Calculated properties

compound; space group; functional; result
AgAl₃; Pm-3m; LDA; volume of the conventional unit cell (4 atoms) 63.93 Å³
BeTe; F-43m; PET-OMat-S (machine-learned potential); volume of the conventional unit cell (8 atoms) 182.0 Å³
AgRh₄Ti₅; P4/mmm; PET-OMat-S (machine-learned potential); "volume of the conventional unit cell (Z = 1) 155.0 Å³; volume per atom 15.50 Å³"
WC-type MoP; -; PET-OMat-S (machine-learned potential); "volume of the conventional unit cell 28.99 Å³; number of atoms in the cell 2"
ScAuOSe; Cmme; r2SCAN; volume of the conventional unit cell (16 atoms) 274.4 Å³
Ca₃AlGa₂Si₂TaO₁₄; C2; PBE0; volume of the conventional unit cell (Z = 2) 562.8 Å³
BeZr₆Cl₁₂; R-3; r²SCAN+rVV10; volume of the conventional unit cell (hexagonal axes, Z = 3) 1323 Å³
Ba₂CrS₄; I4/mmm; r2SCAN; volume of the conventional unit cell (14 atoms) 348.6 Å³
Nb₂C; P4₂/mnm; r2SCAN; "volume of the conventional unit cell 85.57 Å³; number of atoms in the cell 6"
Ag₅Pb₂O₆; P-3m1; r2SCAN; volume of the conventional unit cell (13 atoms) 228.8 Å³
Sc₈Hf₆N₉; R-3m; r2SCAN; "volume of the conventional unit cell (hexagonal axes, Z = 3) 952.2 Å³; volume per atom 13.80 Å³"
EuYF5; C2/c; r2SCAN; "volume of the conventional unit cell (Z = 4) 381.1 Å³; volume per atom 13.61 Å³"
B11 TiCu; -; PBE; "volume of the conventional unit cell 57.80 Å³; number of formula units Z 2; volume per atom 14.45 Å³"
SnGeSe₂; P2₁/m; rev-vdW-DF2; "volume of the conventional unit cell 203.9 Å³; number of formula units Z 2"
Mg2HgSe2Te; Cm; r2SCAN; "volume of the conventional unit cell 354.0 Å³; number of formula units Z 2"
PdTe₂; P6₃/mmc; rev-vdW-DF2; "volume of the conventional unit cell 154.2 Å³; number of atoms in the cell 6; volume per atom 25.70 Å³"